Simulation summary

SrMg4 (Fmmm) by BEEF-vdW -> unit cell volume 601.3 Å³, number of formula units Z 4
Te₂W (Pa3̄, cubic) by DFT (PBE) -> unit cell volume 304.3 Å³, number of formula units Z 4
type-a CuF₃K by revPBE+D3 -> unit cell volume (Z = 4) 281.2 Å³
AgCuO₂ (Pmna, orthorhombic) by MACE-MPA-0 (machine-learned potential) -> unit cell volume (8 atoms) 103.5 Å³
AuCd₂O₆Pu (C2/m, monoclinic) by r2SCAN+U -> unit cell volume (20 atoms) 297.2 Å³, volume per atom 14.86 Å³
BH₅NO₉P₂V (P2₁/c, monoclinic) by r2SCAN+U -> unit cell volume 741.0 Å³, number of atoms in the cell 76
PtRh₃ (Pm3̄m, cubic) by PET-MAD-S 1.6 (machine-learned potential) -> unit cell volume (Z = 1) 56.53 Å³
wurtzite FLi by DFT (r2SCAN) -> unit cell volume 39.36 Å³, number of atoms in the cell 4
BrHgP (Cm, monoclinic) by PBE+D3(BJ) -> unit cell volume 171.3 Å³, number of formula units Z 2, volume per atom 28.54 Å³
AlCa₃O (Pm3̄m, cubic) by DFT (r2SCAN) -> unit cell volume (5 atoms) 112.1 Å³, volume per atom 22.42 Å³
As₂BeCs₄ (R3̄m, rhombohedral) by DFT (PBEsol) -> unit cell volume (hexagonal axes, 21 atoms) 868.8 Å³, volume per atom 41.37 Å³
AgF₈La₂ (C2/m, monoclinic) by DFT (r2SCAN) -> unit cell volume 365.7 Å³, number of atoms in the cell 22, volume per atom 16.62 Å³
Au₃F₂H₄Na₃ (Cm, monoclinic) by DFT (r2SCAN) -> unit cell volume (Z = 2) 360.5 Å³, volume per atom 15.02 Å³
InNaS₂ (C2, monoclinic) by DFT (PBEsol) -> unit cell volume (8 atoms) 181.8 Å³
D03-ordered AlFe₃ by HISS (remark: doubtful: the cells may be in different spin or electronic states, so their differences needn't come from the stated change) -> unit cell volume 204.3 Å³, number of atoms in the cell 16
FeRhCu2 (I-4m2) by DFT (PBEsol) -> unit cell volume (Z = 2) 96.42 Å³